DFT results

Cd5MgS4Te2 in Pmm2 by PET-OMAD-S (machine-learned potential) => cell volume V (12 atoms) 327.5 Å³, volume per atom 27.29 Å³
tetragonal Al$_{2}$InTi$_{3}$ in #123 by r2SCAN => cell volume V 102.0 Å³, number of formula units Z 1
BaYb2CuO5 in Pnma by HSEsol => cell volume V 463.0 Å³, number of atoms in the cell 36
monoclinic BeLiB$_{2}$N$_{3}$ in #8 by r2SCAN => cell volume V 133.0 Å³, number of formula units Z 2
tetragonal PdCoMn$_{2}$ in #123 by TPSS => cell volume V 52.54 Å³, number of atoms in the cell 4
wurtzite MgSe by PBEsol => cell volume V (Z = 2) 104.6 Å³
monoclinic MnAgCaF$_{6}$ in #15 by PBE+U => cell volume V (36 atoms) 541.1 Å³
anti-bixbyite Mg$_{3}$P$_{2}$ by r2SCAN+rVV10 => cell volume V 1722 Å³, number of atoms in the cell 80
IrNi3Sn4 in R3m by LDA => cell volume V (hexagonal axes) 393.9 Å³, number of atoms in the cell 24
Cs2CdGe3Se8 in P212121 by r2SCAN => cell volume V 1849 Å³, number of atoms in the cell 56
YAg3PdO4 in P3 by r2SCAN => cell volume V (Z = 8) 984.2 Å³, volume per atom 13.67 Å³
hexagonal AgMo$_{4}$GeC$_{2}$ in #187 by r2SCAN+SOC => cell volume V 109.4 Å³, number of formula units Z 1
tetragonal Co$_{2}$PdIrSi$_{2}$ in #99 by PBEsol => cell volume V 73.24 Å³, number of atoms in the cell 6
β-Co$_{2}$P$_{2}$O$_{7}$ by r2SCAN+U => cell volume V 238.3 Å³, number of formula units Z 2
tetragonal MgCaSb in #139 by PBEsol => cell volume V 312.0 Å³, number of atoms in the cell 12
orthorhombic BeHgF$_{4}$ in #63 by HSE06 => cell volume V (Z = 4) 343.4 Å³, volume per atom 14.31 Å³